Simulation summary

crystal & space group & theory & fractional change in magnetic moment per fractional change in volume & bulk modulus under hydrostatic loading [GPa] \\
\hline
Cu1 Mn1 Rh2 & P4/mmm & r2SCAN meta-GGA & 0.83 & 189 \\
Sc2 Y3 & R-3m & r2SCAN meta-GGA & 0.52 & 42.2 \\
Ba1 Fe2 Nb4 O14 & P-1 & r²SCAN+U & 0.01 & 32.0 \\
Cr1 Cu1 Rh6 & P4/mmm & r2SCAN meta-GGA & 1.89 & 240 \\